Calculations on ScY3O6 [P-3m1] with MACE-MPA-0 (machine-learned potential) yield a unit-cell volume (Z = 1) of 150.2 Å³.
Calculations on CdMn3Se2Te2 [R3m] with MACE-MPA-0 (machine-learned potential) (remark: not the ground state) yield a cell volume (hexagonal axes, 24 atoms) of 731.8 Å³ and a volume per atom of 30.49 Å³.
With revPBE, we obtain for MnIrSn [F-43m] a unit cell volume (12 atoms) of 236.5 Å³.
With DFT (PBEsol), we obtain for RhAsTe [Pca21] a cell volume of 233.5 Å³, a number of atoms in the cell of 12 and a volume per atom of 19.46 Å³.
With MACE-MPA-0 (machine-learned potential), we obtain for Ta3MoSi2 [Fmm2] a unit cell volume of 372.3 Å³, a number of atoms in the cell of 24 and a volume per atom of 15.51 Å³.
Calculations on AlB3N4 [Pmm2] with GFN1-xTB (tight binding) (remark: doubtful: it relaxed to a cell whose proportions differ from the given one's by over 8%) yield a unit cell volume of 92.15 Å³, a number of formula units Z of 1 and a volume per atom of 11.52 Å³.
Calculations on YSn2Pb [P4/mmm] with PET-OMat-S (machine-learned potential) yield a unit cell volume of 109.3 Å³ and a number of formula units Z of 1.
Calculations on Sc4Se3Te3 [R-3m] with r²SCAN+D3(BJ) yield a unit cell volume (hexagonal axes) of 805.1 Å³ and a number of formula units Z of 3.
With MS-PBEl, we obtain for NiCuZnAl [P4mm] a conventional cell volume of 49.02 Å³ and a number of formula units Z of 1.
With DFT (r2SCAN), we obtain for CaPdPb [P-62m] a volume of the conventional unit cell (9 atoms) of 208.9 Å³.
Calculations on TiW3 [Immm] with SevenNet-l3i5 (machine-learned potential) yield a volume of the unit cell of 128.1 Å³ and a number of atoms in the cell of 8.
Calculations on La2PdPtGa4Al8 [I4/mmm] with PBEsol+SOC yield a unit cell volume of 594.5 Å³ and a number of atoms in the cell of 32.